Simulation summary

I4/mcm Ta5Si3(110) on P3221 SiO2(01-11), fit 2
functional: r²SCAN+rVV10 with HSE06 band edges
remark: this method failed a lab check: a barrier's change between two metals on one substrate
n-type Schottky barrier: 3.16 eV
p-type Schottky barrier: 4.70 eV

CaCo6Ga6 (Immm)
functional: DFT (r2SCAN)
cobalt 3d occupation number per atom: 7.8
barycentre of the filled part of the Co 3d band referenced to the Fermi energy: -2.69 eV
gallium 4s occupation number per atom: 1.2
barycentre of the filled part of the Ga 4s band referenced to the Fermi energy: -6.70 eV
gallium 4p occupation number per atom: 2.4
barycentre of the filled part of the Ga 4p band referenced to the Fermi energy: -3.75 eV

Sc3Ge4 (Cmcm)
functional: DFT (PBEsol)
atomic volume: 18 Å³ per atom

SrCuNpS3 (Cmcm)
functional: DFT (r2SCAN)
μ_Np: 3.64 μB

LaTaO3(TeO3) (P-1)
functional: DFT (r2SCAN)
CBM effective mass: 6.70 mₑ

C12H10N4 (P21/c)
functional: r²SCAN+rVV10 shifted to the HSE06 gap
optical absorption edge at 1 μm⁻¹ (direct transitions only): 3.54 eV
theoretical absorption onset relative to the band gap: 0.13 eV
optical absorption edge at 10 μm⁻¹ (direct transitions only): 3.78 eV
coefficient of direct absorption for 589 nm light: 0.00 per μm
ideal PCE at 0.5 μm absorber thickness (direct transitions only): 1.0 %

Hg2Mg2S3Se (Pmm2)
functional: DFT (r2SCAN)
atomic volume: 25 Å³ per atom

NiPtCu (P4/nmm)
functional: DFT (r2SCAN)
mean ε2 over 800–2500 nm (interband only, no Drude term): 54

Ti2FeRh5B2 (P4/mbm)
functional: DFT (r2SCAN)
mass per unit volume: 9.11 g/cm³

HgH2S (C2/m)
functional: r²SCAN+rVV10
in-plane electron mass: 0.21 mₑ
electron density-of-states effective mass: 0.48 mₑ
effective density of states in the conduction band at 300 K: 8.3e+18 cm^-3
E_CB2 − E_CB1: 0.60 eV
hole effective mass: 0.93 mₑ
in-plane hole effective mass: 0.88 mₑ

FeCo6Ge (P-6m2)
functional: DFT (r2SCAN)
equilibrium crystal shape (ECS) elongation: 1.079
ECS flatness: 1
surface area fraction of the dominant form on the equilibrium crystal shape: 39 %
weighted surface energy γ̄ (Wulff shape): 1.82 J m⁻²
formation energy of a 5-nanometer particle: 0.218 eV/atom
sphericity of the equilibrium crystal shape: 0.93

CsBa2Zn2F9 (R3m)
functional: DFT (r2SCAN)
cesium 5p occupation number per atom: 5.9
mean energy of the filled cesium 5p states measured from the valence band edge: -4.76 eV
barium 5p occupation number per atom: 6.0
mean energy of the filled barium 5p states measured from the valence band edge: -9.71 eV
zinc 3d occupation number per atom: 10
mean energy of the filled zinc 3d states measured from the valence band edge: -2.96 eV